{"formula": "GaTe", "case": "sheet, two layers, turned 180°, Te over Te", "xc": "PBE+D3", "interlayer binding energy of the bilayer [J m-2]": 0.167}
{"formula": "WSSe", "case": "2D form, two monolayers stacked with a 180° twist, sulfur above selenium", "xc": "PBE+D3(BJ)", "interlayer binding energy of the bilayer [J m-2]": 0.379}
{"formula": "TiSe2", "case": "2D form, two monolayers stacked with a 180° twist, selenium above titanium", "xc": "PBE+D3(BJ)", "interlayer binding energy of the bilayer [J m-2]": 0.466}
{"formula": "MoSTe", "case": "2D form, two monolayers in the same orientation, tellurium above sulfur", "xc": "r2SCAN+rVV10", "interlayer binding energy of the bilayer [J m-2]": 0.227}
{"formula": "SnS2", "case": "sheet, two layers, parallel, S over a deeper S", "xc": "PBE+D3(BJ)", "interlayer binding energy of the bilayer [J m-2]": 0.305}
{"formula": "Bi2Se3", "case": "2D form, bilayer, 0° twist, Se over deeper-lying Se", "xc": "PBE+D4", "interlayer binding energy of the bilayer [J m-2]": 0.413}
{"formula": "WS2", "case": "2D form, two monolayers stacked with a 180° twist, sulfur above tungsten", "xc": "PET-MAD-S 1.6+D3(BJ) (machine-learned potential)", "interlayer binding energy of the bilayer [J m-2]": 0.459}
{"formula": "MoTe2", "case": "sheet, two layers, turned 180°, Te over a hollow", "xc": "rev-vdW-DF2", "remark": "doubtful", "interlayer binding energy of the bilayer [J m-2]": 0.312}
{"formula": "In2SeS", "case": "2D form, untwisted bilayer, Se facing a hollow of the other layer", "xc": "PET-MAD-S 1.6+D3(BJ) (machine-learned potential)", "interlayer binding energy of the bilayer [J m-2]": 0.296}
{"formula": "PbBr2", "case": "2D form, two monolayers stacked with a 180° twist, bromine above lead", "xc": "optB88-vdW", "interlayer binding energy of the bilayer [J m-2]": 0.238}
{"formula": "InS", "case": "sheet, two layers, parallel, S over S", "xc": "PBE+D3(BJ)", "interlayer binding energy of the bilayer [J m-2]": 0.179}
{"formula": "Bi2SeTe2", "case": "2D form, two monolayers stacked with a 180° twist, tellurium above bismuth", "xc": "MACE-MPA-0+D3(BJ) (machine-learned potential)", "interlayer binding energy of the bilayer [J m-2]": 0.428}
{"formula": "GaSe", "case": "sheet, two layers, turned 180°, Se over a hollow", "xc": "r2SCAN+D3(BJ)", "interlayer binding energy of the bilayer [J m-2]": 0.251}
{"formula": "PtSe2", "case": "2D form, parallel-stacked bilayer, Se on top of Se", "xc": "PET-OMAD-S+D3(BJ) (machine-learned potential)", "interlayer binding energy of the bilayer [J m-2]": 0.466}
{"formula": "SbGaSe2S", "case": "2D form, two monolayers stacked with a 180° twist, selenium above sulfur", "xc": "r2SCAN+rVV10", "remark": "doubtful: it includes the strain energy of another functional's geometry", "interlayer binding energy of the bilayer [J m-2]": 0.173}
{"formula": "GeSb2S4", "case": "2D form, double layer, interlayer rotation 180°, S–S eclipsed across the interface", "xc": "rev-vdW-DF2", "interlayer binding energy of the bilayer [J m-2]": 0.193}
{"formula": "InSe", "case": "2D form, untwisted bilayer, Se facing a hollow of the other layer", "xc": "PET-OMAD-S+D3(BJ) (machine-learned potential)", "interlayer binding energy of the bilayer [J m-2]": 0.487}
{"formula": "WSeTe", "case": "2D form, two monolayers stacked with a 180° twist, tellurium above tungsten", "xc": "PBE+D3(BJ)", "interlayer binding energy of the bilayer [J m-2]": 0.595}
{"formula": "HfS2", "case": "2D form, two monolayers in the same orientation, sulfur above hafnium", "xc": "PBE+D3(BJ)", "interlayer binding energy of the bilayer [J m-2]": 0.338}
{"formula": "InGaSTe", "case": "2D form, two monolayers in the same orientation, sulfur above gallium", "xc": "PBE+D3(BJ)", "interlayer binding energy of the bilayer [J m-2]": 0.301}
{"formula": "Ga2SeS", "case": "2D form, two monolayers stacked with a 180° twist, sulfur above selenium", "xc": "PET-OMat-S+D3(BJ) (machine-learned potential)", "interlayer binding energy of the bilayer [J m-2]": 0.186}
{"formula": "WSe2", "case": "2D form, two monolayers stacked with a 180° twist, selenium above tungsten", "xc": "rev-vdW-DF2", "interlayer binding energy of the bilayer [J m-2]": 0.344}
{"formula": "Tl2O", "case": "2D form, two monolayers in the same orientation, thallium above oxygen", "xc": "PBEsol+D3(BJ)", "interlayer binding energy of the bilayer [J m-2]": 0.706}
{"formula": "HfSe2", "case": "2D form, bilayer, 0° twist, Se over deeper-lying Se", "xc": "PBE+D3(BJ)", "interlayer binding energy of the bilayer [J m-2]": 0.410}
{"formula": "BiSbSe2Te", "case": "sheet, two layers, turned 180°, Se over Te", "xc": "revPBE+D3(BJ)", "interlayer binding energy of the bilayer [J m-2]": 0.583}
{"formula": "SnZnSe2", "case": "2D form, double layer, interlayer rotation 180°, Se–Se eclipsed across the interface", "xc": "DFT-LDA", "interlayer binding energy of the bilayer [J m-2]": 0.143}
{"formula": "GeBiSbS4", "case": "sheet, two layers, turned 180°, S over Ge", "xc": "rev-vdW-DF2", "interlayer binding energy of the bilayer [J m-2]": 0.316}
{"formula": "In2S3", "case": "2D form, two monolayers stacked with a 180° twist, sulfur above indium", "xc": "PBE+D3(BJ)", "interlayer binding energy of the bilayer [J m-2]": 0.329}
{"formula": "Ge2SbBiSe5", "case": "2D form, double layer, interlayer rotation 180°, Se over a subsurface Se site", "xc": "r2SCAN+rVV10", "interlayer binding energy of the bilayer [J m-2]": 0.297}
{"formula": "MoSSe", "case": "2D form, untwisted bilayer, S facing a hollow of the other layer", "xc": "PBE+D3(BJ)", "interlayer binding energy of the bilayer [J m-2]": 0.516}
{"formula": "SnSe2", "case": "2D form, parallel-stacked bilayer, Se on top of Se", "xc": "DFT-LDA", "interlayer binding energy of the bilayer [J m-2]": 0.086}
{"formula": "CuI", "case": "2D form, parallel-stacked bilayer, I on top of I", "xc": "revPBE+D3(BJ)", "interlayer binding energy of the bilayer [J m-2]": 0.318}